Computed values

According to r2SCAN, TiY (Pbcm, no. 57) (remark: The state that began with all its spins parallel has lost its moments, and lies 41 meV per spin above this order in r2SCAN, which is far less than parallel spins do in the model. So its spins don't follow the model, and none of these values can be relied on) has a Curie–Weiss θ of -382 K, a bandwidth of the spin-wave dispersion of 511 meV, a spin-wave velocity along the fastest direction of 180 km/s and a min. magnon speed of 84 km/s.